Hf3LiO6 (Cm); AM05; calculated Eg 0.00 eV